Computed values

CoPdPt in C2/m by r2SCAN meta-GGA => shortest Co–Co distance 2.60 Å, minimum Co–Pt interatomic distance 2.63 Å, minimum Co–Pd interatomic distance 2.67 Å